Simulation summary

Q: What does HSE06 give for C on As's site next to a vacancy of Al in zinc-blende AlAs (F-43m) (remark: C_As–v_Al can rearrange into a lower defect; v_Al can rearrange into a lower defect)?
A: The complex binding energy (> 0 is attractive) for EF = Ev + Eg/2 is -0.50 eV and the complex binding energy (> 0 is attractive) for n-type limit, EF = Ec is -1.47 eV.

Q: What does PET-MAD-S 1.6 (machine-learned potential) give for CuLaN (P4/nmm)?
A: The lowest zone-centre optic mode frequency (negative when imaginary) is -25.58 cm^-1.

Q: What does r2SCAN give for FeMo2S4 (C2/c)?
A: The average partial charge on iron by Bader partitioning is 1.09 e, the average partial charge on molybdenum by Bader partitioning is 1.23 e and the average partial charge on sulfur by Bader partitioning is -0.89 e.

Task: estimate the r2SCAN result for the (11-23) O₁₆Sr₂Zr₇ surface (R-3) (terminated by 2 O over 3 O).
Answer: direction-averaged surface stress (tensile positive) 3.6 N/m

Q: What does r2SCAN+rVV10 give for Bi₃La₂Sn₃ (Pmmm)?
A: The DOS(EF) is 0.70 per eV per atom.

Q: What does r2SCAN give for O₆PdSr₂Y (P2₁/c)?
A: The elastic modulus c46 is 4.6 GPa.

Task: estimate the r2SCAN+rVV10 with HSE06 band edges result for Ge(100) [Fd-3m]/Ba₂ZnN₂(001) [I4/mmm].
Answer: VBO (film − the substrate) 1.16 eV and CBO (film − the substrate) 0.65 eV

Q: What does r2SCAN give for FeCuP6 (C2/m)?
A: The DOS(EF) is 0.32 per eV per atom.

Task: estimate the r2SCAN result for Ga₂GeRh (Cmcm).
Answer: elastic modulus c11 116 GPa, elastic modulus c12 108 GPa, elastic modulus c13 86.1 GPa, elastic modulus c22 287 GPa, elastic modulus c23 77.3 GPa and elastic modulus c33 145 GPa

Task: estimate the r2SCAN result for TaCo6Ga5 (Cmmm).
Answer: magnetization M 0.00 μB/atom

Q: What does r2SCAN give for BaGa₂GeMn (P4/mmm)?
A: The Néel temperature TN is 971 K, the mean-field ordering temperature is 1320 K, the θCW is -1070 K and the magnon energy bandwidth is 376 meV.

Q: What does r2SCAN give for Ca2NpO5 (Cmcm)?
A: The distance to the convex hull is 30 meV atom⁻¹, the E_coh is 6.11 eV/atom, the ρ_calc is 5.01 g/cm3 and the heat of formation with spin-orbit effects included is -3.306 eV/atom.